Simulation summary

Calculations on TlSrO<sub>2</sub>Br (P2<sub>1</sub>/m) with DFT (PBEsol) yield a unit-cell volume of 244.1 Å³ and a number of atoms in the cell of 10.
With DFT (r2SCAN), we obtain for WHfO<sub>4</sub> (Cmmm) a unit-cell volume of 143.4 Å³ and a number of formula units Z of 2.
Calculations on WRuOs (Ama2) with DFT (r2SCAN) yield a cell volume V (Z = 4) of 173.8 Å³ and a volume per atom of 14.48 Å³.
With DFT (r2SCAN), we obtain for Ba2La2NbAs5 (I4/mmm) a unit-cell volume (Z = 2) of 594.6 Å³.
Calculations on Y<sub>8</sub>C<sub>2</sub>BiP<sub>3</sub> (Amm2) with DFT (r2SCAN) yield a conventional cell volume of 655.4 Å³ and a number of atoms in the cell of 28.
Calculations on Nb<sub>4</sub>Cr (C2/m) with DFT (r2SCAN) yield a cell volume of 167.3 Å³ and a number of atoms in the cell of 10.
Calculations on GaCe (Pm-3m) with PET-OMat-S (machine-learned potential) yield a unit cell volume (2 atoms) of 48.84 Å³ and a volume per atom of 24.42 Å³.
With BLYP, we obtain for NiMgO<sub>2</sub> (P4/mmm) a unit cell volume (4 atoms) of 38.82 Å³ and a volume per atom of 9.705 Å³.
With MACE-MPA-0 (machine-learned potential), we obtain for Cd<sub>3</sub>CaC<sub>4</sub>O<sub>12</sub> (P-1) a unit cell volume of 250.7 Å³ and a number of atoms in the cell of 20.
Calculations on tribasic copper chloride (P2<sub>1</sub>/m) with r2SCAN+rVV10 yield a unit cell volume (Z = 2) of 192.2 Å³ and a volume per atom of 10.68 Å³.
Calculations on HgZn<sub>2</sub>MgSe<sub>4</sub> (Ama2) with hybrid DFT (HSE06) yield a unit-cell volume of 811.4 Å³, a number of formula units Z of 4 and a volume per atom of 25.36 Å³.
Calculations on In<sub>2</sub>ZrHf<sub>3</sub>Mg<sub>2</sub> (Fmmm) with DFT (PBEsol) yield a cell volume V of 665.2 Å³, a number of formula units Z of 4 and a volume per atom of 20.79 Å³.
With DFT (r2SCAN), we obtain for Zr4CoAg (P4/mcc) a unit-cell volume (12 atoms) of 238.2 Å³ and a volume per atom of 19.85 Å³.
With r2SCAN+D4, we obtain for InAl2Te3 (C2/m) a volume of the conventional unit cell (24 atoms) of 802.4 Å³.
With hybrid DFT (HSE06), we obtain for Sn3Si3N8 (Pm) a cell volume of 184.8 Å³, a number of formula units Z of 1 and a volume per atom of 13.20 Å³.
With PET-OMat-S (machine-learned potential), we obtain for Co<sub>2</sub>La<sub>3</sub>N<sub>6</sub> (I4/mmm) a volume of the conventional unit cell (22 atoms) of 293.8 Å³.